Calculated properties

melilite-type Dy2Be2GeO7, temp. 600 K by r²SCAN => a-axis lattice thermal conductivity of a single 100 nm grain 2.2 W m⁻¹ K⁻¹, intragranular κ_lat along the b axis (grain size 100 nm) 2.2 W m⁻¹ K⁻¹, intragrain lattice thermal conductivity along c for a grain size of 100 nm 2.1 W m⁻¹ K⁻¹
Ag4SnP10 in R3m, at 600 K by r²SCAN (remark: metallic, and in good metals electrons carry most of the heat; the lattice part leaves out scattering by electrons, so may be too high) => a-axis lattice thermal conductivity of a single 100 nm grain 0.84 W m⁻¹ K⁻¹, intragranular κ_lat along the b axis (grain size 100 nm) 0.84 W m⁻¹ K⁻¹, intragrain lattice thermal conductivity along c for a grain size of 100 nm 0.92 W m⁻¹ K⁻¹
LaScGe2O7 in C2, at 600 K by r²SCAN => a-axis lattice thermal conductivity of a single 100 nm grain 2.0 W m⁻¹ K⁻¹, intragranular κ_lat along the b axis (grain size 100 nm) 1.4 W m⁻¹ K⁻¹, intragrain lattice thermal conductivity along c for a grain size of 100 nm 2.0 W m⁻¹ K⁻¹
ZnP2S6 in C2/c, temp. 600 K by r²SCAN => a-axis lattice thermal conductivity of a single 100 nm grain 1.1 W m⁻¹ K⁻¹, intragranular κ_lat along the b axis (grain size 100 nm) 0.95 W m⁻¹ K⁻¹, intragrain lattice thermal conductivity along c for a grain size of 100 nm 1.2 W m⁻¹ K⁻¹
SrCa4Se5 in C2/m, at 300 K by r2SCAN+rVV10 => a-axis lattice thermal conductivity of a single 100 nm grain 5.4 W m⁻¹ K⁻¹, intragranular κ_lat along the b axis (grain size 100 nm) 6.1 W m⁻¹ K⁻¹, intragrain lattice thermal conductivity along c for a grain size of 100 nm 5.2 W m⁻¹ K⁻¹
Ba2Ca2As2O in I4/mmm, temp. 300 K by r2SCAN+rVV10 => a-axis lattice thermal conductivity of a single 100 nm grain 3.0 W m⁻¹ K⁻¹, intragranular κ_lat along the b axis (grain size 100 nm) 3.0 W m⁻¹ K⁻¹, intragrain lattice thermal conductivity along c for a grain size of 100 nm 1.1 W m⁻¹ K⁻¹
CaCrP2O7 in P-1, at 600 K by r2SCAN+U => a-axis lattice thermal conductivity of a single 100 nm grain 1.5 W m⁻¹ K⁻¹, intragranular κ_lat along the b axis (grain size 100 nm) 1.9 W m⁻¹ K⁻¹, intragrain lattice thermal conductivity along c for a grain size of 100 nm 1.1 W m⁻¹ K⁻¹
Sr2Cu2O5 in Pbam, temp. 300 K by r²SCAN => a-axis lattice thermal conductivity of a single 100 nm grain 2.3 W m⁻¹ K⁻¹, intragranular κ_lat along the b axis (grain size 100 nm) 2.1 W m⁻¹ K⁻¹, intragrain lattice thermal conductivity along c for a grain size of 100 nm 3.0 W m⁻¹ K⁻¹
CrWF6 in R-3, at 600 K by r2SCAN+U => a-axis lattice thermal conductivity of a single 100 nm grain 3.2 W m⁻¹ K⁻¹, intragranular κ_lat along the b axis (grain size 100 nm) 3.2 W m⁻¹ K⁻¹, intragrain lattice thermal conductivity along c for a grain size of 100 nm 4.2 W m⁻¹ K⁻¹
La2YSbO7 in Imma, temp. 300 K by r²SCAN => a-axis lattice thermal conductivity of a single 100 nm grain 1.7 W m⁻¹ K⁻¹, intragranular κ_lat along the b axis (grain size 100 nm) 2.2 W m⁻¹ K⁻¹, intragrain lattice thermal conductivity along c for a grain size of 100 nm 1.8 W m⁻¹ K⁻¹
antipolar orthorhombic ZrO2, temp. 600 K by r²SCAN => a-axis lattice thermal conductivity of a single 100 nm grain 4.6 W m⁻¹ K⁻¹, intragranular κ_lat along the b axis (grain size 100 nm) 4.2 W m⁻¹ K⁻¹, intragrain lattice thermal conductivity along c for a grain size of 100 nm 3.4 W m⁻¹ K⁻¹
NdTeCl in P4/nmm, temp. 600 K by r2SCAN+rVV10 => a-axis lattice thermal conductivity of a single 100 nm grain 2.1 W m⁻¹ K⁻¹, intragranular κ_lat along the b axis (grain size 100 nm) 2.1 W m⁻¹ K⁻¹, intragrain lattice thermal conductivity along c for a grain size of 100 nm 1.4 W m⁻¹ K⁻¹
BaCuO2(O2) in P-1, temp. 300 K by r²SCAN => a-axis lattice thermal conductivity of a single 100 nm grain 1.9 W m⁻¹ K⁻¹, intragranular κ_lat along the b axis (grain size 100 nm) 2.1 W m⁻¹ K⁻¹, intragrain lattice thermal conductivity along c for a grain size of 100 nm 1.8 W m⁻¹ K⁻¹
Cu2InGaS4 in I-4, at 600 K by r²SCAN => a-axis lattice thermal conductivity of a single 100 nm grain 2.0 W m⁻¹ K⁻¹, intragranular κ_lat along the b axis (grain size 100 nm) 2.0 W m⁻¹ K⁻¹, intragrain lattice thermal conductivity along c for a grain size of 100 nm 1.9 W m⁻¹ K⁻¹
ZnRuO4 in P2/c, temp. 300 K by r²SCAN => a-axis lattice thermal conductivity of a single 100 nm grain 3.4 W m⁻¹ K⁻¹, intragranular κ_lat along the b axis (grain size 100 nm) 2.6 W m⁻¹ K⁻¹, intragrain lattice thermal conductivity along c for a grain size of 100 nm 5.8 W m⁻¹ K⁻¹
ordered In0.2Ga0.8Sb in R3m, temp. 600 K by r2SCAN+rVV10 => a-axis lattice thermal conductivity of a single 100 nm grain 4.2 W m⁻¹ K⁻¹, intragranular κ_lat along the b axis (grain size 100 nm) 4.2 W m⁻¹ K⁻¹, intragrain lattice thermal conductivity along c for a grain size of 100 nm 2.2 W m⁻¹ K⁻¹
Ga2Se2S in Imm2, temp. 600 K by r2SCAN+rVV10 => a-axis lattice thermal conductivity of a single 100 nm grain 5.2 W m⁻¹ K⁻¹, intragranular κ_lat along the b axis (grain size 100 nm) 2.3 W m⁻¹ K⁻¹, intragrain lattice thermal conductivity along c for a grain size of 100 nm 2.1 W m⁻¹ K⁻¹
MnHC2O3 in P21/c, at 300 K by r²SCAN => a-axis lattice thermal conductivity of a single 100 nm grain 1.8 W m⁻¹ K⁻¹, intragranular κ_lat along the b axis (grain size 100 nm) 1.6 W m⁻¹ K⁻¹, intragrain lattice thermal conductivity along c for a grain size of 100 nm 1.8 W m⁻¹ K⁻¹
wurtzite-derived Zn3MoN4, temp. 600 K by r²SCAN => a-axis lattice thermal conductivity of a single 100 nm grain 7.3 W m⁻¹ K⁻¹, intragranular κ_lat along the b axis (grain size 100 nm) 6.6 W m⁻¹ K⁻¹, intragrain lattice thermal conductivity along c for a grain size of 100 nm 8.4 W m⁻¹ K⁻¹
conichalcite (CaCu(AsO4)(OH)), temp. 300 K by r²SCAN => a-axis lattice thermal conductivity of a single 100 nm grain 2.9 W m⁻¹ K⁻¹, intragranular κ_lat along the b axis (grain size 100 nm) 2.4 W m⁻¹ K⁻¹, intragrain lattice thermal conductivity along c for a grain size of 100 nm 1.7 W m⁻¹ K⁻¹
BiFe2ScO6 in R3, temp. 600 K by r2SCAN+U => a-axis lattice thermal conductivity of a single 100 nm grain 2.0 W m⁻¹ K⁻¹, intragranular κ_lat along the b axis (grain size 100 nm) 2.0 W m⁻¹ K⁻¹, intragrain lattice thermal conductivity along c for a grain size of 100 nm 1.8 W m⁻¹ K⁻¹
DyNbO4 in C2/c, at 600 K by r²SCAN => a-axis lattice thermal conductivity of a single 100 nm grain 2.5 W m⁻¹ K⁻¹, intragranular κ_lat along the b axis (grain size 100 nm) 2.0 W m⁻¹ K⁻¹, intragrain lattice thermal conductivity along c for a grain size of 100 nm 2.6 W m⁻¹ K⁻¹
Ca2NiN2 in I4/mmm, at 300 K by r²SCAN => a-axis lattice thermal conductivity of a single 100 nm grain 8.2 W m⁻¹ K⁻¹, intragranular κ_lat along the b axis (grain size 100 nm) 8.2 W m⁻¹ K⁻¹, intragrain lattice thermal conductivity along c for a grain size of 100 nm 13 W m⁻¹ K⁻¹
Sr5Al2As6 in Pbam, at 600 K by r2SCAN+rVV10 => a-axis lattice thermal conductivity of a single 100 nm grain 1.1 W m⁻¹ K⁻¹, intragranular κ_lat along the b axis (grain size 100 nm) 0.88 W m⁻¹ K⁻¹, intragrain lattice thermal conductivity along c for a grain size of 100 nm 1.5 W m⁻¹ K⁻¹